First-principles data

[DFT-r2SCAN] Bi3PtO7 (space group C2221): Bi 6s contribution to N(EF) in states per eV per Bi atom = 0.19, Bi 6p contribution to N(EF) in states per eV per Bi atom = 0.022, Pt 5d contribution to N(EF) in states per eV per Pt atom = 0.46, O 2p contribution to N(EF) in states per eV per O atom = 0.30
[r2SCAN+rVV10] C10H8Br4Cu2S8 (space group P21/c): Cu 3d contribution to N(EF) in states per eV per Cu atom = 1.59, C 2p contribution to N(EF) in states per eV per C atom = 0.029, H 1s contribution to N(EF) in states per eV per H atom = 0.001, S 3p contribution to N(EF) in states per eV per S atom = 0.070, Br 4p contribution to N(EF) in states per eV per Br atom = 0.48
[DFT-r2SCAN] HfTi2Ir2In3 (space group Amm2): Hf 5d contribution to N(EF) in states per eV per Hf atom = 0.27, Ti 3d contribution to N(EF) in states per eV per Ti atom = 0.48, Ir 5d contribution to N(EF) in states per eV per Ir atom = 0.11, In 5s contribution to N(EF) in states per eV per In atom = 0.015, In 5p contribution to N(EF) in states per eV per In atom = 0.11
[DFT-r2SCAN] LaPtCuAl2 (space group P4/nmm): La 5d contribution to N(EF) in states per eV per La atom = 1.15, La 4f contribution to N(EF) in states per eV per La atom = 0.11, Pt 5d contribution to N(EF) in states per eV per Pt atom = 0.30, Cu 3d contribution to N(EF) in states per eV per Cu atom = 0.14, Al 3p contribution to N(EF) in states per eV per Al atom = 0.74
[DFT-r2SCAN] LaIrZn11 (space group C2/m): La 5d contribution to N(EF) in states per eV per La atom = 0.88, La 4f contribution to N(EF) in states per eV per La atom = 0.082, Ir 5d contribution to N(EF) in states per eV per Ir atom = 0.53, Zn 3d contribution to N(EF) in states per eV per Zn atom = 0.008
[DFT-r2SCAN] Tb12Os5C15 (space group P-62m): Tb 5d contribution to N(EF) in states per eV per Tb atom = 0.63, Os 5d contribution to N(EF) in states per eV per Os atom = 0.92, C 2p contribution to N(EF) in states per eV per C atom = 0.20
[DFT-r2SCAN] Y2Pd4Ga3Sn (space group P-4m2): Y 4d contribution to N(EF) in states per eV per Y atom = 0.84, Pd 4d contribution to N(EF) in states per eV per Pd atom = 0.30, Ga 4s contribution to N(EF) in states per eV per Ga atom = 0.035, Ga 4p contribution to N(EF) in states per eV per Ga atom = 0.49, Sn 5s contribution to N(EF) in states per eV per Sn atom = 0.026, Sn 5p contribution to N(EF) in states per eV per Sn atom = 0.32
[DFT-r2SCAN] Ta2V4Ga3N3 (space group C2/c): Ta 5d contribution to N(EF) in states per eV per Ta atom = 0.53, V 3d contribution to N(EF) in states per eV per V atom = 0.82, Ga 4s contribution to N(EF) in states per eV per Ga atom = 0.027, Ga 4p contribution to N(EF) in states per eV per Ga atom = 0.12, N 2p contribution to N(EF) in states per eV per N atom = 0.077
[DFT-r2SCAN] La2CoCuN (space group P4/mmm): La 5d contribution to N(EF) in states per eV per La atom = 0.71, La 4f contribution to N(EF) in states per eV per La atom = 0.098, Co 3d contribution to N(EF) in states per eV per Co atom = 0.63, Cu 3d contribution to N(EF) in states per eV per Cu atom = 0.10, N 2p contribution to N(EF) in states per eV per N atom = 0.090
[r2SCAN+rVV10] Rb3Ce2PaSe6 (space group C2/m): Ce 5d contribution to N(EF) in states per eV per Ce atom = 0.52, Ce 4f contribution to N(EF) in states per eV per Ce atom = 1.20, Pa 6d contribution to N(EF) in states per eV per Pa atom = 0.52, Pa 5f contribution to N(EF) in states per eV per Pa atom = 1.98, Se 4p contribution to N(EF) in states per eV per Se atom = 0.035
[DFT-r2SCAN] Ta6VAl (space group Pm-3): Ta 5d contribution to N(EF) in states per eV per Ta atom = 0.84, V 3d contribution to N(EF) in states per eV per V atom = 1.39, Al 3p contribution to N(EF) in states per eV per Al atom = 0.12
[DFT-r2SCAN] BaAu6Sb2 (space group P4/mmm): Ba 5d contribution to N(EF) in states per eV per Ba atom = 0.25, Au 5d contribution to N(EF) in states per eV per Au atom = 0.069, Sb 5s contribution to N(EF) in states per eV per Sb atom = 0.026, Sb 5p contribution to N(EF) in states per eV per Sb atom = 0.34
[r2SCAN+rVV10] Ba3PdAs (space group P21/c): Ba 5d contribution to N(EF) in states per eV per Ba atom = 0.41, Pd 4d contribution to N(EF) in states per eV per Pd atom = 0.049, As 4s contribution to N(EF) in states per eV per As atom = 0.013, As 4p contribution to N(EF) in states per eV per As atom = 0.19
[DFT-r2SCAN] NiRhSn4 (space group P4/mmm): Ni 3d contribution to N(EF) in states per eV per Ni atom = 0.43, Rh 4d contribution to N(EF) in states per eV per Rh atom = 0.34, Sn 5s contribution to N(EF) in states per eV per Sn atom = 0.090, Sn 5p contribution to N(EF) in states per eV per Sn atom = 0.25
[DFT-r2SCAN] Ti3CoIr2 (space group P4/mmm): Ti 3d contribution to N(EF) in states per eV per Ti atom = 0.90, Co 3d contribution to N(EF) in states per eV per Co atom = 0.23, Ir 5d contribution to N(EF) in states per eV per Ir atom = 0.36
[DFT-r2SCAN] Mg2HfRh3 (space group P4/mmm): Hf 5d contribution to N(EF) in states per eV per Hf atom = 0.28, Rh 4d contribution to N(EF) in states per eV per Rh atom = 0.32
[r2SCAN+rVV10] BaRhBiSb (space group Cmcm): Ba 5d contribution to N(EF) in states per eV per Ba atom = 0.24, Rh 4d contribution to N(EF) in states per eV per Rh atom = 0.43, Bi 6s contribution to N(EF) in states per eV per Bi atom = 0.016, Bi 6p contribution to N(EF) in states per eV per Bi atom = 0.33, Sb 5s contribution to N(EF) in states per eV per Sb atom = 0.044, Sb 5p contribution to N(EF) in states per eV per Sb atom = 0.29
[DFT-r2SCAN] Fe2Rh4Pt3 (space group P-1): Fe 3d contribution to N(EF) in states per eV per Fe atom = 0.57, Rh 4d contribution to N(EF) in states per eV per Rh atom = 1.44, Pt 5d contribution to N(EF) in states per eV per Pt atom = 0.77
[DFT-r2SCAN] La2Fe14B (space group P42/mnm): La 5d contribution to N(EF) in states per eV per La atom = 0.34, La 4f contribution to N(EF) in states per eV per La atom = 0.062, Fe 3d contribution to N(EF) in states per eV per Fe atom = 0.33, B 2p contribution to N(EF) in states per eV per B atom = 0.31
[DFT-r2SCAN] Y8CAs3Se4 (space group R-3m): Y 4d contribution to N(EF) in states per eV per Y atom = 0.53, C 2p contribution to N(EF) in states per eV per C atom = 0.072, As 4s contribution to N(EF) in states per eV per As atom = 0.004, As 4p contribution to N(EF) in states per eV per As atom = 0.087, Se 4p contribution to N(EF) in states per eV per Se atom = 0.073
[DFT-r2SCAN] SrSc4Pt5 (space group P4/mmm): Sr 4d contribution to N(EF) in states per eV per Sr atom = 0.59, Sc 3d contribution to N(EF) in states per eV per Sc atom = 0.49, Pt 5d contribution to N(EF) in states per eV per Pt atom = 0.17
[DFT-r2SCAN] BaAuGa3 (space group Cmcm): Ba 5d contribution to N(EF) in states per eV per Ba atom = 0.38, Au 5d contribution to N(EF) in states per eV per Au atom = 0.096, Ga 4s contribution to N(EF) in states per eV per Ga atom = 0.064, Ga 4p contribution to N(EF) in states per eV per Ga atom = 0.31
[DFT-r2SCAN] V3Rh4Ga (space group P21): V 3d contribution to N(EF) in states per eV per V atom = 0.82, Rh 4d contribution to N(EF) in states per eV per Rh atom = 0.23, Ga 4s contribution to N(EF) in states per eV per Ga atom = 0.027, Ga 4p contribution to N(EF) in states per eV per Ga atom = 0.12
[DFT-r2SCAN] CoGeON (space group P4/mmm): Co 3d contribution to N(EF) in states per eV per Co atom = 0.45, Ge 4s contribution to N(EF) in states per eV per Ge atom = 0.13, Ge 4p contribution to N(EF) in states per eV per Ge atom = 0.049, O 2p contribution to N(EF) in states per eV per O atom = 0.078, N 2p contribution to N(EF) in states per eV per N atom = 0.087